Calculated properties

At the GGA-PBEsol level, low-pressure magnesium boron nitride (-3% biaxial strain in the (0001) plane) shows a lowest q = 0 optical phonon frequency ν_opt (minus sign if imaginary) of 47.30 cm-1. At the GGA-PBEsol level, LaInS2 [P63/mmc] shows a lowest q = 0 optical phonon frequency ν_opt (minus sign if imaginary) of 36.44 cm-1, a direction-averaged optical dielectric constant of 8.195 and a n∞ (orientational average) of 2.863. According to GGA-PBEsol, Ti4RhCu [P4/mmm] has a lowest q = 0 optical phonon frequency ν_opt (minus sign if imaginary) of 105.2 cm-1, a ρab (phonon-limited, 300 K) of 18.82 micro-ohm cm, an e-ph resistivity at 300 K (I ∥ c) of 40.06 micro-ohm cm, a λep of 0.237 and an electron mean free path at 300 K of 8.135 nm. At the PET-OMat-S (machine-learned potential) level, Ti5Ru [P4/mmm] shows a lowest q = 0 optical phonon frequency ν_opt (minus sign if imaginary) of 104.4 cm-1. According to PET-OMat-S (machine-learned potential), Sr2Fe2OSe2F2 [I4/mmm] (at 12 GPa) has a lowest q = 0 optical phonon frequency ν_opt (minus sign if imaginary) of 101.1 cm-1. According to GGA-PBEsol, CsK2InCl6 [R3] (+2% biaxial strain in the (0001) plane) has a lowest q = 0 optical phonon frequency ν_opt (minus sign if imaginary) of 40.48 cm-1, a direction-averaged optical dielectric constant of 2.551, a n∞ (orientational average) of 1.597 and a ne − no of -0.010. At the r2SCAN meta-GGA level, Mg2HfS3O [Cm] shows a lowest q = 0 optical phonon frequency ν_opt (minus sign if imaginary) of 87.08 cm-1, a direction-averaged optical dielectric constant of 4.488 and a n∞ (orientational average) of 2.119. According to r2SCAN meta-GGA, BeZnTe2 [Pmn21] has a lowest q = 0 optical phonon frequency ν_opt (minus sign if imaginary) of 55.35 cm-1, a direction-averaged optical dielectric constant of 7.368 and a n∞ (orientational average) of 2.715. According to HISS, Rb2PBr5 [I4mm] has a lowest q = 0 optical phonon frequency ν_opt (minus sign if imaginary) of 28.37 cm-1. At the CHGNet 0.3.0 (machine-learned potential) level, CoPdAgIn [Pmmm] (remark: doubtful: it relaxed to a cell whose proportions differ from the given one's by over 8%) shows a lowest q = 0 optical phonon frequency ν_opt (minus sign if imaginary) of 104.6 cm-1. At the r2SCAN meta-GGA level, HfTiN2O [I4mm] shows a lowest q = 0 optical phonon frequency ν_opt (minus sign if imaginary) of 176.5 cm-1, a direction-averaged optical dielectric constant of 6.330 and a n∞ (orientational average) of 2.516. At the r2SCAN meta-GGA level, nickel(II) tungstate [P2/c] (+2% biaxial strain in the (001) plane) (remark: not the ground state) shows a lowest q = 0 optical phonon frequency ν_opt (minus sign if imaginary) of 90.82 cm-1. At the r2SCAN meta-GGA level, Ba3Zn2Sb4 [C2/m] shows a lowest q = 0 optical phonon frequency ν_opt (minus sign if imaginary) of 49.32 cm-1. At the GGA-PBEsol level, LaCu2Zn2B [P4/mmm] shows a lowest q = 0 optical phonon frequency ν_opt (minus sign if imaginary) of -88.61 cm-1. According to GGA-PBEsol, Cd3ZnS3Te [P3m1] (-1.5% biaxial strain in the (0001) plane) has a lowest q = 0 optical phonon frequency ν_opt (minus sign if imaginary) of 21.99 cm-1. At the r2SCAN meta-GGA level, CsHO [Cmc2_1] shows a lowest q = 0 optical phonon frequency ν_opt (minus sign if imaginary) of 54.16 cm-1, a direction-averaged optical dielectric constant of 2.772 and a n∞ (orientational average) of 1.665. According to GGA-PBEsol, ordered AlP0.4Sb0.6 [R3m] has a lowest q = 0 optical phonon frequency ν_opt (minus sign if imaginary) of 39.72 cm-1. According to r2SCAN meta-GGA, AgZnSbO4 [I-4] has a lowest q = 0 optical phonon frequency ν_opt (minus sign if imaginary) of 45.77 cm-1. At the HSE06 hybrid DFT level, Ta2CuRuNi2Ga2 [C222] shows a lowest q = 0 optical phonon frequency ν_opt (minus sign if imaginary) of 53.63 cm-1. According to MACE-MPA-0 (machine-learned potential), LaYMn2Ru2P4 [C222] has a lowest q = 0 optical phonon frequency ν_opt (minus sign if imaginary) of 77.72 cm-1. According to vdW-DF3-opt2, ordered Mg0.5Zn0.5I [P6_3/mmc] has a lowest q = 0 optical phonon frequency ν_opt (minus sign if imaginary) of -28.99 cm-1. According to PET-OMAD-S (machine-learned potential), InAl3P2Sb2 [R3m] has a lowest q = 0 optical phonon frequency ν_opt (minus sign if imaginary) of 38.66 cm-1. According to CHGNet 0.3.0+D3(BJ) (machine-learned potential), MoSSe [Cm] (+2.25% biaxial strain in the (100) plane, other dimensions held) has a lowest q = 0 optical phonon frequency ν_opt (minus sign if imaginary) of 94.52 cm-1. At the GGA-PBEsol level, YAuGa [P6_3mc] (on the lattice of YAuSi) shows a lowest q = 0 optical phonon frequency ν_opt (minus sign if imaginary) of 68.84 cm-1.